First-principles data

tetragonal CuInSe2(110)/zinc-blende BeTe(110) heterointerface | r2SCAN+rVV10 with HSE06 band edges | VBO (CuInSe2 relative to BeTe): -0.09 eV
rhombohedral GeTe(11-20)/rock-salt NiO(100) heterointerface | r2SCAN+rVV10 with HSE06 band edges | VBO (GeTe relative to NiO): 1.34 eV | CBO (GeTe relative to NiO): -2.58 eV
trirutile MgTa2O6(101)/trigonal SiO2(10-10) heterointerface | r2SCAN+rVV10 with HSE06 band edges | VBO (MgTa2O6 relative to SiO2): 1.12 eV | CBO (MgTa2O6 relative to SiO2): -2.30 eV
Pmc21 ScAlN2(010) [wurtzite (10-10)] on Fddd SrN6(011) | r2SCAN+rVV10 with HSE06 band edges | VBO (ScAlN2 relative to SrN6): 1.49 eV | CBO (ScAlN2 relative to SrN6): 0.785 eV
orthorhombic LaCrO3(100)/perovskite NdScO3(100) heterointerface | r2SCAN+rVV10 with HSE06 band edges (remark: 4f levels left out) | VBO (LaCrO3 relative to NdScO3): 1.03 eV | CBO (LaCrO3 relative to NdScO3): -0.681 eV
monoclinic ScAl3N4(010) [wurtzite (11-20)]/cubic GaAs(110) heterointerface | r2SCAN+rVV10 with HSE06 band edges | VBO (ScAl3N4 relative to GaAs): -2.18 eV | CBO (ScAl3N4 relative to GaAs): 1.55 eV
monoclinic MgMoO4(010)/rhombohedral KNdTe2(10-14) heterointerface | r2SCAN+rVV10 with HSE06 band edges (remark: 4f levels left out) | VBO (MgMoO4 relative to KNdTe2): -3.57 eV | CBO (MgMoO4 relative to KNdTe2): -0.04 eV
cubic NaCl(100)/tetragonal BaTiO3(100) heterointerface, lattice match 2 | r2SCAN+rVV10 with HSE06 band edges | VBO (NaCl relative to BaTiO3): -0.397 eV | CBO (NaCl relative to BaTiO3): 3.00 eV
cubic ZrOS(110)/orthorhombic Sr2Ta2O7(010) heterointerface | r2SCAN+rVV10 with HSE06 band edges | VBO (ZrOS relative to Sr2Ta2O7): 1.93 eV | CBO (ZrOS relative to Sr2Ta2O7): 1.06 eV
orthorhombic CsPbBr3(010)/cubic BaO(100) heterointerface | r2SCAN+rVV10 with HSE06 band edges | VBO (CsPbBr3 relative to BaO): 0.154 eV | CBO (CsPbBr3 relative to BaO): -1.41 eV
tetragonal SnO2(101)/rhombohedral RbDyO2(0001) heterointerface | r2SCAN+rVV10 with HSE06 band edges (remark: 4f levels left out) | VBO (SnO2 relative to RbDyO2): -2.23 eV | CBO (SnO2 relative to RbDyO2): -4.41 eV
Pm-3m SrZrO3(100) on I41/amd Mg2NF(001) | r2SCAN+rVV10 with HSE06 band edges | VBO (SrZrO3 relative to Mg2NF): -0.79 eV | CBO (SrZrO3 relative to Mg2NF): 0.39 eV